First-principles data

compound & symmetry & theory & remark & result \\
\hline
trigonal Te & No. 152 & BLYP & - & cell volume (3 atoms) 140.3 Å³; volume per atom 46.77 Å³ \\
Nb5Se2 & I4/mmm & r2SCAN+D3(BJ) & - & cell volume V 260.8 Å³; number of atoms in the cell 14; volume per atom 18.63 Å³ \\
LaMg$_{12}$ & No. 139 & r2SCAN & - & volume of the unit cell (26 atoms) 629.2 Å³; volume per atom 24.20 Å³ \\
Mg$_3$ZnSeS$_2$Te & No. 42 & PET-OMat-S (machine-learned potential) & - & cell volume 1645 Å³; number of atoms in the cell 64; volume per atom 25.70 Å³ \\
Mg2Rh3In & Cmmm & r2SCAN & - & unit-cell volume 184.0 Å³; number of atoms in the cell 12; volume per atom 15.33 Å³ \\
Na4Zn4BiP3 & Amm2 & r2SCAN+rVV10 & - & conventional cell volume 480.5 Å³; number of atoms in the cell 24 \\
TaNb$_3$Zn$_4$ & No. 107 & r2SCAN & - & volume of the unit cell 266.5 Å³; number of atoms in the cell 16 \\
CsZnF3 & Pm-3m & PBEsol & - & volume of the unit cell 74.21 Å³; number of atoms in the cell 5 \\
RbAgO$_2$ & No. 63 & r2SCAN & - & unit-cell volume (Z = 4) 339.5 Å³ \\
CsMnCl3 & P63/mmc & r2SCAN+U & - & cell volume V (10 atoms) 291.9 Å³ \\
CaLa$_3$C$_6$ & No. 5 & r2SCAN & - & volume of the unit cell 676.8 Å³; number of atoms in the cell 40 \\
Hf$_3$Sb & No. 221 & BEEF-vdW & - & unit-cell volume (4 atoms) 86.49 Å³ \\
AlBNP & P3m1 & PBEsol & - & unit-cell volume (4 atoms) 45.72 Å³ \\
Ba$_4$Ir$_2$CuAu & No. 6 & r2SCAN & - & unit-cell volume 297.4 Å³; number of atoms in the cell 8 \\
MnNi$_2$Al$_5$ & No. 139 & r2SCAN & - & cell volume V 210.6 Å³; number of formula units Z 2 \\
Ti2CrPt9 & P4/mmm & MACE-MPA-0 (machine-learned potential) & - & unit cell volume (Z = 1) 183.8 Å³ \\
BaAl$_2$TiO$_6$ & No. 123 & MACE-MPA-0 (machine-learned potential) & - & conventional cell volume (Z = 1) 106.5 Å³ \\
InHCl$_2$ & No. 71 & r2SCAN & - & cell volume 176.7 Å³; number of atoms in the cell 8; volume per atom 22.09 Å³ \\
Co$_2$O & No. 58 & MS0 & doubtful: the cell isn't fully relaxed & conventional cell volume 63.71 Å³; number of atoms in the cell 6 \\
Ni$_5$SbTe$_2$ & No. 139 & LDA & - & unit cell volume (16 atoms) 255.8 Å³ \\
wurtzite LiBr & P63mc & vdW-DF-cx & - & volume of the conventional unit cell (4 atoms) 104.0 Å³; volume per atom 26.00 Å³ \\
BaAl$_2$Se$_2$Te$_2$ & No. 66 & r2SCAN & - & unit cell volume (28 atoms) 924.8 Å³; volume per atom 33.03 Å³ \\
LaAuZn$_2$Sn & No. 107 & r2SCAN & - & volume of the conventional unit cell 221.0 Å³; number of atoms in the cell 10; volume per atom 22.10 Å³ \\
PbBiSbB$_2$O$_7$ & No. 146 & MACE-MPA-0 (machine-learned potential) & - & unit cell volume (hexagonal axes, Z = 3) 501.8 Å³; volume per atom 13.94 Å³ \\